## V₂MoSi₆ [C222]
r²SCAN results
V-site Vzz: -2.56 ×10²¹ V/m²
(Vxx − Vyy)/Vzz at the V site: 0.21
magnitude of e²qQ/h at the V site: 3.22 MHz
highest-frequency V NQR line: 0.687 MHz
Mo-site Vzz: -3.94 ×10²¹ V/m²
(Vxx − Vyy)/Vzz at the Mo site: 0.10

## Ba₂Ag₃In₆ [P6̄2m]
r²SCAN results
Ba-site Vzz: -0.77 ×10²¹ V/m²
(Vxx − Vyy)/Vzz at the Ba site: 0.00
magnitude of e²qQ/h at the Ba site: 4.39 MHz
highest-frequency Ba NQR line: 2.19 MHz
Ag-site Vzz: -2.51 ×10²¹ V/m²
(Vxx − Vyy)/Vzz at the Ag site: 0.47

## Tl₃BSeS₂ [P2₁/m]
r2SCAN+rVV10 results
B-site Vzz: 2.31 ×10²¹ V/m²
(Vxx − Vyy)/Vzz at the B site: 0.25
magnitude of e²qQ/h at the B site: 2.26 MHz
highest-frequency B NQR line: 1.14 MHz
Se-site Vzz: 12.1 ×10²¹ V/m²
(Vxx − Vyy)/Vzz at the Se site: 0.75

## La₄MnSi₃O₁₃ [P6₃]
r2SCAN+U results
Mn-site Vzz: -3.45 ×10²¹ V/m²
(Vxx − Vyy)/Vzz at the Mn site: 0.00
magnitude of e²qQ/h at the Mn site: 27.5 MHz
highest-frequency Mn NQR line: 8.26 MHz
Si-site Vzz: 1.37 ×10²¹ V/m²
(Vxx − Vyy)/Vzz at the Si site: 0.92

## Tl3YCl6 [C2]
r2SCAN+rVV10 results
Y-site Vzz: 0.77 ×10²¹ V/m²
(Vxx − Vyy)/Vzz at the Y site: 0.90

## CoMn₂V₃(PO₄)₆ [P1]
r2SCAN+U results
Co-site Vzz: 10.0 ×10²¹ V/m²
(Vxx − Vyy)/Vzz at the Co site: 0.26
magnitude of e²qQ/h at the Co site: 102 MHz
highest-frequency Co NQR line: 21.7 MHz

## Eu₂AlH₇ [C2/c]
r²SCAN results
Al-site Vzz: 0.89 ×10²¹ V/m²
(Vxx − Vyy)/Vzz at the Al site: 0.47
magnitude of e²qQ/h at the Al site: 3.15 MHz
highest-frequency Al NQR line: 0.909 MHz

## SrHfPt₂ [P4/mmm]
r²SCAN results
Sr-site Vzz: -9.25 ×10²¹ V/m²
(Vxx − Vyy)/Vzz at the Sr site: 0.00
magnitude of e²qQ/h at the Sr site: 68.2 MHz
highest-frequency Sr NQR line: 11.4 MHz
(Vxx − Vyy)/Vzz at the Hf site: 0.00